Computed values

We ran r2SCAN, at 300 K with vibrations on KNa4Ca4(AsO4)4F (space group P1) and found that its volume at 300 K with vibrations by r2SCAN is 13.69 Å³ per atom.

When La on InP(110) is calculated with r2SCAN, the interface energy is -3.66 J/m².

When the Cr-Ni-Au compound CrNi6Au (space group P4/mmm) is calculated with r2SCAN with spin–orbit coupling, the spin magnetisation is 0.32 T.

We ran r2SCAN+rVV10 on cesium americium bromide (Cs2AmBr6) (space group P-3m1) and found that its magnetisation is 0.18 T.

We ran r2SCAN+rVV10 on In5P3S3 (space group Pmm2) (300 K) and found that its frequency below which heat is carried (50%) is 41 cm-1 and its frequency below which heat is carried (90%) is 94 cm-1.

When actinium osmium oxide (Ac2OsO6) (space group P21/c) is calculated with r2SCAN, the sizes of spin moments (with spin-orbit coupling, Os) is 0.78 μB.

When ZrRhAu2 (space group I-4m2) is calculated with r2SCAN, the resistivity times mean free path along worst axis is 19.0 ×10⁻¹⁶ Ω m².

We ran rSCAN on CdGeN2 (space group R-3m) and found that its density of states within about 0.2 eV of the Fermi level is 0.142 states/eV per atom.

When BaAg2TiF8 (space group P2/m) is calculated with PBEsol+U, the calculated smallest direct gap is 2.112 eV.

We ran r2SCAN on the Y-Sc-Al compound Y2ScAl (space group P4mm) and found that its resistivity times mean free path along worst axis is 36.7 ×10⁻¹⁶ Ω m².

We ran r2SCAN on titanium niobium nitride (Ti5NbN6) (space group C2/m) and found that its states at the Fermi level per eV per atom of its element (Ti 3d) is 0.75, its states at the Fermi level per eV per atom of its element (Nb 4d) is 0.61 and its states at the Fermi level per eV per atom of its element (N 2p) is 0.12.

We ran PBEsol on magnesium silver chloride (MgAgCl3) (space group P-31m) (+1.2% (11-20) biaxial strain) (remark: without LO-TO splitting) and found that its highest zone-center phonon is 300 cm-1.